Simulation summary

crystal	space group	theory	result
monoclinic Mg2Cd2Te3Se	C2	r2SCAN+rVV10	magnetic moment 0.00 μB/formula unit
tetragonal V5Si3	I4/mcm	DFT (r2SCAN)	net moment per formula unit 0.00 μB
Ti4Ge2N7	R-3m	DFT (r2SCAN)	net magnetic moment 0.00 μB/formula unit
monoclinic Ag3Bi3Sn2Se8	C2/m	r2SCAN+rVV10	magnetic moment per formula unit 0.00 μB
orthorhombic CoRu5Al6	Cmmm	DFT (r2SCAN)	magnetic moment per formula unit 0.00 μB
tetragonal Ni8Ga	I4/mmm	r2SCAN+rVV10	net moment 4.25 μB/formula unit
trigonal Li3ZrN2	P-3m1	DFT (r2SCAN)	total magnetic moment 0.00 μB per formula unit
Hf3C2N	C2/m	DFT (r2SCAN)	net magnetic moment 0.00 μB per formula unit